Calculated properties

| Compound | Space group | Theory | Result |
|---|---|---|---|
| orthorhombic Cu<sub>2</sub>GaS<sub>3</sub> | Imm2 | r²SCAN | field gradient Vzz (Cu) -1.48 ×10²¹ V/m²; field gradient's asymmetry (Cu) 0.42; quadrupole coupling size (Cu) 7.88 MHz; highest NQR line (Cu) 4.06 MHz; field gradient Vzz (Ga) -2.61 ×10²¹ V/m²; field gradient's asymmetry (Ga) 0.66 |
| Zn3As2O6 | P21/c | r²SCAN | elastic constant (C11) 43.2 GPa; elastic constant (C12) 17.7 GPa; elastic constant (C13) 20.7 GPa; elastic constant (C22) 84.5 GPa; elastic constant (C23) 22.5 GPa; elastic constant (C33) 57.9 GPa |